NbV<sub>3</sub>O<sub>10</sub> (space group #1) / r2SCAN meta-GGA / longest distance from V to its first shell of neighbours 2.059 Å